Computed values

NbTaHfC₃ (P3m1), under biaxial strain of +2.4% in the (11-20) plane, other dimensions fixed / r²SCAN / electron-phonon coupling constant λ 0.834 / electrons' mean free path at 300 K 3.686 nm
ordered Mg₀.₅Zn₀.₅Sc (Fm-3m) / r²SCAN / electron-phonon coupling constant λ 0.296 / electrons' mean free path at 300 K 4.223 nm
CsCl-type AlY / GGA-PBEsol / electron-phonon coupling constant λ 0.214 / electrons' mean free path at 300 K 11.49 nm